Computed values

According to r2SCAN+rVV10, AmBr4La in C2/c has a field gradient Vzz (La) of -8.94 ×10²¹ V/m², a field gradient's asymmetry (La) of 0.50, a quadrupole coupling size (La) of 44.5 MHz and a highest NQR line (La) of 9.29 MHz.
At the r2SCAN+rVV10 level, BKNa2S3 in Pmmn shows a field gradient Vzz (K) of -2.12 ×10²¹ V/m², a field gradient's asymmetry (K) of 0.30, a quadrupole coupling size (K) of 3.09 MHz, a highest NQR line (K) of 1.57 MHz, a field gradient Vzz (Na) of 0.80 ×10²¹ V/m² and a field gradient's asymmetry (Na) of 0.10.